Calculations on Be2ZnSSe2 (Cmc2_1) with DFT (PBEsol) (remark: without LO-TO splitting) yield a highest-frequency Γ mode without LO–TO splitting of 543 cm⁻¹.

With r2SCAN meta-GGA, we obtain for orthorhombic EuF3 an n-type DOS effective mass of 26 m0, a N_c at room temperature of 3.3e+21 cm⁻³, an energy offset of the next same-spin conduction band of 0.00 eV, an E_CBM(opposite spin) − E_CBM of 3.74 eV, a hole mass of 26 m0 and a hole DOS mass m_dh of 12 m0.

With r²SCAN with HSE06 band edges, we obtain for the point defect Cr_{Ca} in CaAgP (P-62m) (in the growth that favours it most) a ΔH_f (E_F = E_VBM + E_g/2) of 1.71 eV.

Calculations on KAmSiS4 (P21) with r²SCAN+rVV10 yield an atomic volume of 24.9 Å³/atom.

With r2SCAN meta-GGA, we obtain for Mn2CoPt8 (C2/m) an average net Bader charge per Mn atom of 1.05 e, an average net Bader charge per Co atom of 0.75 e and an average net Bader charge per Pt atom of -0.36 e.

With r2SCAN meta-GGA, we obtain for Sr2YMnS5 (Cmc2_1) (remark: without LO-TO splitting) a highest-frequency Γ mode without LO–TO splitting of 373 cm⁻¹.

With r2SCAN meta-GGA, we obtain for In2SbTe (P4/mmm) a rigidity modulus of 28 GPa and a Young's modulus E of 71 GPa.

Calculations on tetragonal barium peroxide (001)/monoclinic gallium oxide (100) with r²SCAN+rVV10 yield a work of separation of 0.486 J/m², a closest atomic contact across the interface of 2.22 Å and an interfacial dipole energy of -0.702 eV.